Simulation summary

Within DFT-r2SCAN, Sr4Co3C5 [P-1] is found to have a modulus of elasticity in shear of 29.7 GPa, a modulus of elasticity of 77.9 GPa, a Poisson's ratio ν of 0.31, a D_calc of 4.52 g/cc, a bulk modulus of 68.9 GPa and a universal anisotropy index (5G_V/G_R + K_V/K_R − 6) of 2.7. Within r²SCAN+rVV10, monoclinic copper(II) fluoride is found to have a magnetization M of 0.00 Bohr magnetons per atom. Hg3ZnSe4 [I-42m] was studied in r²SCAN+rVV10, where its EFG V_zz (Zn) equals 0.00 ×10²¹ V/m², its EFG V_zz (Se) equals -2.85 ×10²¹ V/m² and its selenium electric field gradient (EFG) asymmetry parameter equals 0.26. Within DFT-PBEsol, the (110) surface of Nb5S2 [I4/mmm] (7.1 Å film) is found to have an electronic density of states near the Fermi level (within about 0.2 eV) of 1.007 states/eV per atom.